DFT results

When MgO (magnesium monoxide) (space group P63mc, No. 186) is calculated with SevenNet-0 (machine-learned potential), the unit cell volume (Z = 6) is 147.7 Å³.
We ran r²SCAN+rVV10 on Sn2Cu2O5 (space group P-1, No. 2) and found that its cell volume (18 atoms) is 251.5 Å³.
We ran optPBE-vdW on Ag2InAlTe2Se2 (space group P1) and found that its unit cell volume is 243.2 Å³ and its number of formula units Z is 1.
We ran r²SCAN on LiMg7 (space group P-6m2, No. 187) and found that its cell volume is 175.9 Å³, its number of formula units Z is 1 and its volume per atom is 21.98 Å³.